Computed values

crystal; space group; system; functional; atomic volume [A^3/atom]
tetragonal NaPb2LaS4; I4/mmm, #139; -; r2SCAN+rVV10; 25.5
tetragonal PbCuSF; P4/nmm, #129; -; r²SCAN; 17.1
monoclinic VAu5; P2/m, #10; ε_biax = -0.75% in the (001) plane; r²SCAN; 17.2
rhombohedral ZnTiO3; R-3, #148; -; GGA-PBEsol; 10.3